We ran derived from AMSET without the carriers' screening of phonons (r²SCAN's bands fitted to HSE06's, with spin-orbit coupling), and from the phonons' Boltzmann equation (r²SCAN+rVV10) on PbSbO2Cl (Cmcm) and found that its peak p-type ZT at 600 K with the lattice thermal conductivity scaled from 300 K is 0.118.
When YBiO2Cl2 (P4mm) is calculated with r²SCAN, the volume is 17.8 Å³/atom.
When BaCoP2O7 (P-1) is calculated with HSE06, the calculated band gap Eg is 4.97 eV.
When RuO2(110)/MoP(10-10) is calculated with r²SCAN+rVV10, the separation work is 2.64 J/m2, the shortest nearest-neighbour distance across the interface is 1.60 Å and the contact potential Vc is 0.0754 eV.
We ran r²SCAN on CaAu3Ge2 (C2/m) and found that its DOS at EF with SOC is 0.32 per eV per atom.
We ran r²SCAN on Ba2LaB18 (P4/mmm) and found that its ε2^inter(3 eV) is 5.5 and its ε2^inter(5 eV) is 7.4.
We ran r²SCAN+rVV10 on Y3Au3Sb4 (I-43d) and found that its ρ_calc is 9.31 g/cm^3, its decomposition energy ΔEd (compound minus competing phases) is -52 meV atom⁻¹ and its atomization energy per atom is 4.50 eV/atom. As measured, it has a density of 9.35 g/cm³ (directly measured density).
We ran r²SCAN+U on CrNb2O6 (C2/m) and found that its ΔEf is -2.74 eV/atom.
When the (10-14) surface of BaGdZn2Ge2 (P63/mmc) is calculated with r²SCAN, the workfunction is 3.40 eV.
When Cu3Al(100)/BP(110) is calculated with r²SCAN+rVV10 (remark: this method failed a lab check: work of separation), the separation work is 2.25 J/m2.
We ran r²SCAN+U on Sr2CoO2Cl2 (I4/mmm) (T = 600 K) and found that its cutoff frequency for 50% of the phonon heat transport in 100 nm grains is 78 1/cm and its cutoff frequency for 90% of the phonon heat transport in 100 nm grains is 299 1/cm.
When a neutral In vacancy in ScIn (P4/mmm) (32-atom cell, Sc-rich) is calculated with PET-OMat-S (machine-learned potential), the formation energy E_f is 0.98 eV.
When H_N in glassy AlN (atomic ratio Al:N = 50:50) (site-averaged) is calculated with HSE06 (remark: this method failed its lab check in oxides; a learned potential made the glass; only 2 of 6 sites gave a value), the effective U for charge state 0 is 2.25 eV.
When AlTi2O5 (Cmcm) is calculated with spin-polarised G0W0 from HSE06 (with r²SCAN+U's spin-orbit coupling added), the splitting between majority- and minority-spin CBMs (HSE06-based G0W0, SOC included) is 0.29 eV and the E(lowest empty d) − E_CBM (G₀W₀/HSE06 + SOC) is 0.00 eV.
We ran r²SCAN on Co4Ir5 (Immm) and found that its DOS at the Fermi level is 1.04 per eV per atom.
When ScAg2Sn (P4/nmm) is calculated with r²SCAN, the net magnetization is 0.00 μ_B/atom.